Computed values

Calculations on MnPd4 (I4/mmm) with PBE (remark: another spin order may be lower) yield a net moment per formula unit of 4.36 μB.
Calculations on Bi2ZnCrO6 (P1) with r²SCAN+U yield a total magnetic moment of 2.0 μB per formula unit.
With r²SCAN, we obtain for Ga4O3 (Pnnm) a net magnetic moment of 0.00 μB per formula unit.
Calculations on Pt3PdCo4 (P4mm) with r²SCAN (remark: another spin order may be lower) yield a magnetic moment per formula unit of 9.51 μB.